DFT results

Within HSE06, Co₂TaP₂ (space group P3̄m1) is found to have a unit cell volume of 63.67 Å³ and a number of atoms in the cell of 5.

AcBO₃ (space group R3m) was studied in r2SCAN+rVV10, where its unit cell volume (hexagonal axes, Z = 3) equals 194.4 Å³.

C₂₀H₈N₂S₄ (space group P2₁/c) was studied in rVV10, where its unit cell volume equals 782.8 Å³ and its number of formula units Z equals 2.

SnSrBaO₄ (space group Cmcm) was studied in r2SCAN, where its unit cell volume (Z = 4) equals 438.5 Å³.

Within PBE, rock-salt NbC (space group Fm-3m) is found to have a unit cell volume (Z = 4) of 89.79 Å³.

Within r2SCAN+rVV10, NbRb₂Br₄F₂ (space group C2/m) is found to have a unit cell volume of 516.4 Å³, a number of atoms in the cell of 18 and a volume per atom of 28.69 Å³.

DyS (space group Fm-3m) was studied in r2SCAN (remark: not the ground state), where its unit cell volume (8 atoms) equals 177.8 Å³.

PuNi3-type Ni₃Y was studied in r2SCAN, where its unit cell volume (hexagonal axes, 36 atoms) equals 508.3 Å³.

NiCoFe₂ (space group P3m1) was studied in MACE-MPA-0 (machine-learned potential), where its unit cell volume (4 atoms) equals 46.49 Å³.

Within r2SCAN, ZnMn₃Nb₃GeSi (space group P6̄) is found to have a unit cell volume (Z = 1) of 137.0 Å³.

Zn₅Mg₃Se₂Te₆ (space group R3m) was studied in PET-OMat-S (machine-learned potential), where its unit cell volume (hexagonal axes) equals 1425 Å³ and its number of formula units Z equals 3.

HgMgS₂ (space group R3m) was studied in LDA, where its unit cell volume (hexagonal axes) equals 278.5 Å³, its number of formula units Z equals 3 and its volume per atom equals 23.21 Å³.

CsAg2As (space group P4/nmm) was studied in r2SCAN, where its unit cell volume (8 atoms) equals 252.6 Å³.

BaSi₄ (space group I4/mmm) was studied in RPBE, where its unit cell volume (10 atoms) equals 226.6 Å³.

Within PET-OMat-S (machine-learned potential), Ti₂RuO₆ (space group P312) is found to have a unit cell volume of 95.20 Å³ and a number of formula units Z of 1.

ZnZr₂Mg₂ (space group I4/mmm) was studied in PBEsol, where its unit cell volume equals 200.8 Å³, its number of atoms in the cell equals 10 and its volume per atom equals 20.08 Å³.

LiCsO (space group P4/nmm) was studied in HSE06+D3, where its unit cell volume (6 atoms) equals 98.34 Å³.

Within revTPSS, Na2IrO3 (space group C2/m) is found to have a unit cell volume of 274.8 Å³ and a number of atoms in the cell of 24.

Co₉Mo (space group P6̄m2) was studied in r2SCAN, where its unit cell volume equals 112.7 Å³ and its number of atoms in the cell equals 10.

Mg2Ni2Ta2O9 (space group P-3c1) was studied in r2SCAN+U, where its unit cell volume equals 319.8 Å³, its number of formula units Z equals 2 and its volume per atom equals 10.66 Å³.

ZnSiO₃ (zinc metasilicate) (space group Ibam) was studied in PBEsol, where its unit cell volume (40 atoms) equals 560.1 Å³.

RuTa₂Sc (space group Immm) was studied in r2SCAN, where its unit cell volume (Z = 2) equals 139.2 Å³.

Within PBE+U, Li2NiV3O8 (space group P31c) is found to have a unit cell volume of 290.4 Å³ and a number of atoms in the cell of 28.

Within RPBE, δ-CsPbI3 (space group Pnma) is found to have a unit cell volume (Z = 4) of 1095 Å³ and a volume per atom of 54.75 Å³.